Calculated properties

When Cu₄NbHf₃ in P4/mmm, tetragonal is calculated with MACE-MPA-0 (machine-learned potential), the shear modulus (Hill average) is 34.82 GPa, the Young's modulus (Hill average) is 95.67 GPa, the elastic constant C11 is 143.5 GPa, the elastic constant C12 is 127.8 GPa, the elastic constant C13 is 114.0 GPa and the elastic constant C33 is 142.0 GPa. When Cu₂AgRh in Pmm2, orthorhombic is calculated with PET-OMAD-S (machine-learned potential), the shear modulus (Hill average) is 49.33 GPa, the Young's modulus (Hill average) is 134.7 GPa, the Poisson's ratio (Hill average) is 0.365, the longitudinal speed of sound in a polycrystal is 4.701 km/s, the transverse speed of sound in a polycrystal is 2.167 km/s and the elastic Debye temperature is 306.4 K. We ran PET-OMat-S (machine-learned potential) on Ga₂In₃N₅ in R3m, rhombohedral and found that its shear modulus (Hill average) is 67.01 GPa, its Young's modulus (Hill average) is 172.0 GPa, its elastic constant C11 is 232.2 GPa, its elastic constant C12 is 82.66 GPa, its elastic constant C13 is 70.90 GPa and its elastic constant C33 is 277.8 GPa. When Zn₃Au₄Ni in P4/mmm, tetragonal is calculated with PET-OMat-S (machine-learned potential), the shear modulus (Hill average) is 18.25 GPa, the Young's modulus (Hill average) is 52.12 GPa, the elastic constant C11 is 122.7 GPa, the elastic constant C12 is 119.4 GPa, the elastic constant C13 is 117.7 GPa and the elastic constant C33 is 128.1 GPa. We ran MACE-MPA-0 (machine-learned potential) on Ni₆SiSb in P4/mmm, tetragonal and found that its shear modulus (Hill average) is 75.99 GPa, its Young's modulus (Hill average) is 200.1 GPa, its elastic constant C11 is 255.6 GPa, its elastic constant C12 is 145.1 GPa, its elastic constant C13 is 145.0 GPa and its elastic constant C33 is 256.9 GPa. We ran PET-OMAD-S (machine-learned potential) on CaSn2S3 in I4/mmm and found that its shear modulus (Hill average) is 24.94 GPa, its Young's modulus (Hill average) is 65.49 GPa, its elastic constant C11 is 96.79 GPa, its elastic constant C12 is 61.53 GPa, its elastic constant C13 is 17.38 GPa and its elastic constant C33 is 139.7 GPa. When GdSbO4 in P2/c is calculated with DFT-PBEsol, the shear modulus (Hill average) is 71.20 GPa, the Young's modulus (Hill average) is 180.5 GPa, the largest spin moment on one atom is 6.855 μB, the Poisson's ratio (Hill average) is 0.268, the longitudinal speed of sound in a polycrystal is 5.497 km/s and the transverse speed of sound in a polycrystal is 3.096 km/s. We ran PET-OMat-S (machine-learned potential) on PbZnCu₂S₂Se₂ in Fmm2, orthorhombic and found that its shear modulus (Hill average) is 21.65 GPa, its Young's modulus (Hill average) is 57.77 GPa, its Poisson's ratio (Hill average) is 0.334, its longitudinal speed of sound in a polycrystal is 3.917 km/s, its transverse speed of sound in a polycrystal is 1.956 km/s and its elastic Debye temperature is 230.4 K. We ran PET-OMat-S (machine-learned potential) on Ta3TiC2Si2 in P3m1 and found that its shear modulus (Hill average) is 113.7 GPa, its Young's modulus (Hill average) is 287.7 GPa, its elastic constant C11 is 305.2 GPa, its elastic constant C12 is 129.7 GPa, its elastic constant C13 is 153.3 GPa and its elastic constant C33 is 365.7 GPa. When Au₂Cs₃I in P4/mmm, tetragonal is calculated with SevenNet-0 (machine-learned potential), the shear modulus (Hill average) is 4.28 GPa, the Young's modulus (Hill average) is 11.06 GPa, the elastic constant C11 is 20.30 GPa, the elastic constant C12 is 3.10 GPa, the elastic constant C13 is 3.92 GPa and the elastic constant C33 is 16.97 GPa. We ran MACE-MPA-0 (machine-learned potential) on Al₃BAs₃Sb in P3m1, trigonal and found that its shear modulus (Hill average) is 29.36 GPa, its Young's modulus (Hill average) is 77.67 GPa, its elastic constant C11 is 107.0 GPa, its elastic constant C12 is 55.75 GPa, its elastic constant C13 is 45.51 GPa and its elastic constant C33 is 155.5 GPa. When BaTiAs2O8 in P-3 is calculated with MACE-MPA-0 (machine-learned potential), the shear modulus (Hill average) is 22.35 GPa, the Young's modulus (Hill average) is 56.60 GPa, the elastic constant C11 is 83.35 GPa, the elastic constant C12 is 11.42 GPa, the elastic constant C13 is 30.43 GPa and the elastic constant C33 is 53.32 GPa. We ran PET-OMat-S (machine-learned potential) on Ge3Sn2S2Te3 in R3m and found that its shear modulus (Hill average) is 15.66 GPa, its Young's modulus (Hill average) is 40.20 GPa, its elastic constant C11 is 67.05 GPa, its elastic constant C12 is 22.59 GPa, its elastic constant C13 is 22.03 GPa and its elastic constant C33 is 31.62 GPa. When Ti10VCr in P-62m (1 + 1 superlattice) is calculated with SevenNet-0 (machine-learned potential), the shear modulus (Hill average) is 16.59 GPa, the Young's modulus (Hill average) is 47.54 GPa, the elastic constant C11 is 135.8 GPa, the elastic constant C12 is 115.4 GPa, the elastic constant C13 is 100.8 GPa and the elastic constant C33 is 157.1 GPa. When ScLuSb in I4/mmm, tetragonal is calculated with PET-OMat-S (machine-learned potential), the shear modulus (Hill average) is 40.20 GPa, the Young's modulus (Hill average) is 101.1 GPa, the elastic constant C11 is 105.5 GPa, the elastic constant C12 is 45.78 GPa, the elastic constant C13 is 45.68 GPa and the elastic constant C33 is 146.8 GPa. We ran MACE-MPA-0 (machine-learned potential) on Al₅FeNi₄ in P4/mmm, tetragonal and found that its shear modulus (Hill average) is 80.55 GPa, its Young's modulus (Hill average) is 209.1 GPa, its elastic constant C11 is 231.7 GPa, its elastic constant C12 is 143.1 GPa, its elastic constant C13 is 143.8 GPa and its elastic constant C33 is 225.7 GPa. When Sr2BiBr in R-3m is calculated with PET-OMat-S (machine-learned potential), the shear modulus (Hill average) is 10.27 GPa, the Young's modulus (Hill average) is 26.19 GPa, the elastic constant C11 is 40.32 GPa, the elastic constant C12 is 15.11 GPa, the elastic constant C13 is 11.92 GPa and the elastic constant C33 is 23.34 GPa. When ZnPd₂Pt in Pmmm, orthorhombic is calculated with PET-MAD-S 1.6 (machine-learned potential), the shear modulus (Hill average) is 51.16 GPa, the Young's modulus (Hill average) is 139.8 GPa, the highest zone-centre vibration of the computed cell is 253.9 cm⁻¹, the Poisson's ratio (Hill average) is 0.366, the longitudinal speed of sound in a polycrystal is 4.227 km/s and the transverse speed of sound in a polycrystal is 1.944 km/s. We ran PET-OMat-S (machine-learned potential) on ZnNiCaSi₂ in I-4m2, tetragonal and found that its shear modulus (Hill average) is 55.22 GPa, its Young's modulus (Hill average) is 137.7 GPa, its elastic constant C11 is 154.4 GPa, its elastic constant C12 is 43.03 GPa, its elastic constant C13 is 63.13 GPa and its elastic constant C33 is 173.7 GPa. We ran EAM (force field) on Co2PdNi4 in R3m and found that its shear modulus (Hill average) is 64.78 GPa, its Young's modulus (Hill average) is 172.4 GPa, its elastic constant C11 is 281.0 GPa, its elastic constant C12 is 126.9 GPa, its elastic constant C13 is 104.2 GPa and its elastic constant C33 is 293.2 GPa. When CsUF6 in R-3 is calculated with DFT-r2SCAN (remark: doubtful), the shear modulus (Hill average) is 6.78 GPa, the Young's modulus (Hill average) is 17.52 GPa, the elastic constant C11 is 33.61 GPa, the elastic constant C12 is 9.79 GPa, the elastic constant C13 is 2.72 GPa and the elastic constant C33 is 30.30 GPa. When HfNbCoSi2 in C2/m is calculated with PET-OMat-S (machine-learned potential), the shear modulus (Hill average) is 95.41 GPa, the Young's modulus (Hill average) is 243.5 GPa, the Poisson's ratio (Hill average) is 0.276, the longitudinal speed of sound in a polycrystal is 5.990 km/s, the transverse speed of sound in a polycrystal is 3.333 km/s and the elastic Debye temperature is 448.6 K. When Ga₅InTe₄ in Cm, monoclinic is calculated with MACE-MPA-0 (machine-learned potential), the shear modulus (Hill average) is 17.45 GPa, the Young's modulus (Hill average) is 43.17 GPa, the highest zone-centre vibration of the computed cell is 134.8 cm⁻¹, the energy of mixing from In3Te2 and Ga3Te2 in the R-3m structure is 6.283 meV/atom, the Poisson's ratio (Hill average) is 0.237 and the longitudinal speed of sound in a polycrystal is 2.894 km/s. When AlSc₂Y₃N₆ in P3m1, trigonal is calculated with PET-OMat-S (machine-learned potential), the shear modulus (Hill average) is 108.4 GPa, the Young's modulus (Hill average) is 269.3 GPa, the elastic constant C11 is 322.0 GPa, the elastic constant C12 is 119.0 GPa, the elastic constant C13 is 78.56 GPa and the elastic constant C33 is 371.2 GPa. We ran DFT-PBEsol on Tl2CdPbS4 in I-42m and found that its shear modulus (Hill average) is 13.63 GPa, its Young's modulus (Hill average) is 35.68 GPa, its elastic constant C11 is 49.77 GPa, its elastic constant C12 is 16.68 GPa and its elastic constant C13 is 17.77 GPa. When ZrTiRuN3 in P312 is calculated with PET-OMat-S (machine-learned potential), the shear modulus (Hill average) is 112.0 GPa, the Young's modulus (Hill average) is 292.5 GPa, the elastic constant C11 is 347.8 GPa, the elastic constant C12 is 152.6 GPa, the elastic constant C13 is 201.5 GPa and the elastic constant C33 is 506.0 GPa. When CuMgAs in P3m1, trigonal is calculated with PET-OMat-S (machine-learned potential), the shear modulus (Hill average) is 19.69 GPa, the Young's modulus (Hill average) is 52.89 GPa, the elastic constant C11 is 128.3 GPa, the elastic constant C12 is 59.66 GPa, the elastic constant C13 is 21.78 GPa and the elastic constant C33 is 75.02 GPa. When TaSi₄C₅ in P3m1, trigonal is calculated with GFN1-xTB (tight binding) (remark: doubtful: the cell is unstable against strain in DFT), the shear modulus (Hill average) is 97.75 GPa, the Young's modulus (Hill average) is 249.2 GPa, the elastic constant C11 is 343.6 GPa, the elastic constant C12 is 119.5 GPa, the elastic constant C13 is 87.73 GPa and the elastic constant C33 is 383.0 GPa. When BaTl2S4 in Cccm is calculated with PET-OMat-S (machine-learned potential), the shear modulus (Hill average) is 12.75 GPa, the Young's modulus (Hill average) is 32.87 GPa, the Poisson's ratio (Hill average) is 0.289, the longitudinal speed of sound in a polycrystal is 2.852 km/s, the transverse speed of sound in a polycrystal is 1.555 km/s and the elastic Debye temperature is 165.6 K. When Pt4NiCu3 in P4/mmm is calculated with DFT-PBEsol, the shear modulus (Hill average) is 79.06 GPa, the Young's modulus (Hill average) is 213.1 GPa, the elastic constant C11 is 320.7 GPa, the elastic constant C12 is 198.1 GPa, the elastic constant C13 is 201.0 GPa and the elastic constant C33 is 264.5 GPa. When Sn₄Pb₄SeTe₇ in R3m, rhombohedral is calculated with MACE-MPA-0 (machine-learned potential), the shear modulus (Hill average) is 20.21 GPa, the Young's modulus (Hill average) is 51.52 GPa, the elastic constant C11 is 63.93 GPa, the elastic constant C12 is 20.39 GPa, the elastic constant C13 is 29.98 GPa and the elastic constant C33 is 54.02 GPa. When Au₂Ni₈Fe in C2/m, monoclinic is calculated with EAM (force field), the shear modulus (Hill average) is 49.74 GPa, the Young's modulus (Hill average) is 133.9 GPa, the Poisson's ratio (Hill average) is 0.346, the longitudinal speed of sound in a polycrystal is 4.280 km/s, the transverse speed of sound in a polycrystal is 2.076 km/s and the elastic Debye temperature is 303.1 K.